DFT results

ZrTi4N6 (C2/m), temperature: 300 / Boltzmann equation in PET-MAD, on a structure that the potential relaxed and DFT didn't (remark: without scattering by electrons; metallic, and in good metals electrons carry most of the heat; the lattice part leaves out scattering by electrons, so may be too high) / average κ_L at 300 K (MLIP, BTE): 6.57 W/m-K / κ_L along the highest-κ_L direction (BTE, MLIP, 300 K): 6.87 W/m-K / MLIP-BTE phonon thermal conductivity at 300 K, minimised over all directions: 6.09 W/m-K / max/min LTC anisotropy at 300 K (MLIP-BTE): 1.13 / average isotopically pure lattice thermal conductivity at 300 K (BTE, machine-learning potential): 6.65 W/m-K / 300 K lattice thermal conductivity (LTC) along a from the Peierls–Boltzmann equation using a machine-learned potential: 6.11 W/m-K
B1 lead monosulfide, (311) surface plane / r²SCAN+rVV10 / γ_surf: 0.48 J/m²
C24H16Cd2N18 (P-1, triclinic) / r²SCAN+rVV10 / second-order elastic constant C24: -1.6 GPa / second-order elastic constant C25: -0.9 GPa / second-order elastic constant C26: 3.7 GPa / second-order elastic constant C34: -3.4 GPa / second-order elastic constant C35: -2.8 GPa / second-order elastic constant C36: -0.1 GPa
TiPd2 (I4/mmm, tetragonal), (110) surface plane, TiPd2 termination above TiPd2 / r²SCAN / E_vac − E_F: 4.43 eV
C6H18N8O6S2 (P-1, triclinic) / HSEsol / calculated band gap: 4.25 eV
HfZrMo (I4mm, tetragonal) / r²SCAN / mean imaginary dielectric constant ε₂ due to interband transitions at wavelengths of 800 to 2500 nm: 41
Rh6AuZn5 (Immm, orthorhombic) / r²SCAN / ratio of absorption cross-section to particle volume for a small sphere suspended in water at wavelengths of 400 to 700 nm: 18 μm²/μm³ / ratio of absorption cross-section to particle volume for a small sphere suspended in water at wavelengths of 700 to 1350 nm: 5.8 μm²/μm³
β-Mo2N(001)/chalcopyrite CuAlTe2(001) interface / r²SCAN+rVV10 / shortest nearest-neighbour distance across the interface: 2.76 Å / interface dipole barrier: -1.90 eV
Ni2TiGe (Fm-3m, cubic) / r²SCAN / ΔH_f: -0.50 eV/atom
La2Pd3Al4Sn (P-4m2, tetragonal) / r²SCAN / nearest-neighbour bond length d(Pd–Al): 2.46 Å / nearest-neighbour bond length d(Al–Sn): 2.71 Å / nearest-neighbour bond length d(La–Al): 3.32 Å
Al0.8125Ga0.1875As0.75Sb0.25/InGaAs (50% In), strained to InP (110) / HSE06 + spin-orbit coupling / CBM of In0.5Ga0.5As relative to Al0.8125Ga0.1875As0.75Sb0.25: -0.873 eV / VBM of Al0.8125Ga0.1875As0.75Sb0.25 relative to In0.5Ga0.5As: -0.076 eV / calculated band gap E_g of Al0.8125Ga0.1875As0.75Sb0.25: 1.592 eV / calculated band gap E_g of In0.5Ga0.5As: 0.644 eV
Rb3Pa2PuO9 (P-3m1, trigonal) / r²SCAN / cohesion energy: 6.07 eV/atom / density ρ: 7.44 g cm⁻³ / DFT+SOC formation energy: -3.190 eV/atom
1T-PtTe2(0001)/tetragonal AgAlSe2(101) interface / r²SCAN+rVV10 / shortest nearest-neighbour distance across the interface: 2.79 Å / interface dipole barrier: -0.343 eV
magnesium carbodiimide (P63/mmc, hexagonal) / the RPA on the volume (on r²SCAN's orbitals) / V_0 (RPA): 10.84 Å³/atom
barium hydride bromide (P4/nmm, tetragonal) / r²SCAN+rVV10 / nearest-neighbour bond length d(Ba–H): 2.67 Å / nearest-neighbour bond length d(Ba–Br): 3.38 Å
SrPd2InSn (P4/nmm, tetragonal) / r²SCAN / ratio of absorption cross-section to particle volume for a small sphere suspended in water at wavelengths of 400 to 700 nm: 38 μm²/μm³ / ratio of absorption cross-section to particle volume for a small sphere suspended in water at wavelengths of 700 to 1350 nm: 4.3 μm²/μm³